First-principles data

C6H15NO8 (No. 4) was studied in r²SCAN+rVV10, where its elastic constant (C46) equals 1.8 GPa.
Within r²SCAN, ZnIrRuNb (No. 216) is found to have an elastic constant (C11) of 373 GPa, an elastic constant (C12) of 194 GPa and an elastic constant (C44) of 134 GPa.
Within r²SCAN, RuAsSe (No. 14) is found to have an elastic constant (C44) of 91.6 GPa, an elastic constant (C55) of 86.9 GPa, an elastic constant (C66) of 105 GPa, an elastic constant (C15) of 14.8 GPa, an elastic constant (C25) of -15.9 GPa and an elastic constant (C35) of -21.5 GPa.
Within r²SCAN, GaFe2Ti3 (No. 123) is found to have an elastic constant (C11) of 224 GPa, an elastic constant (C12) of 72.2 GPa, an elastic constant (C13) of 87.3 GPa, an elastic constant (C33) of 209 GPa, an elastic constant (C44) of 82.5 GPa and an elastic constant (C66) of 77.1 GPa.
Within r²SCAN, Mo8Nb (No. 139) is found to have an elastic constant (C11) of 474 GPa, an elastic constant (C12) of 154 GPa, an elastic constant (C13) of 153 GPa, an elastic constant (C33) of 476 GPa, an elastic constant (C44) of 98.1 GPa and an elastic constant (C66) of 102 GPa.
Within r²SCAN, MoPt5 (Cmmm) is found to have an elastic constant (C44) of 92.3 GPa, an elastic constant (C55) of 134 GPa and an elastic constant (C66) of 108 GPa.
ZnCrSiO5 (P-1) was studied in r²SCAN+U, where its elastic constant (C44) equals 101 GPa, its elastic constant (C55) equals 82.2 GPa, its elastic constant (C66) equals 60.8 GPa, its elastic constant (C14) equals 7.0 GPa, its elastic constant (C15) equals -19.7 GPa and its elastic constant (C16) equals -59.1 GPa.
C13H21NaO4 (No. 1) was studied in r²SCAN+rVV10, where its elastic constant (C24) equals 2.7 GPa, its elastic constant (C25) equals 0.1 GPa, its elastic constant (C26) equals -0.2 GPa, its elastic constant (C34) equals 3.9 GPa, its elastic constant (C35) equals 0.0 GPa and its elastic constant (C36) equals -0.1 GPa.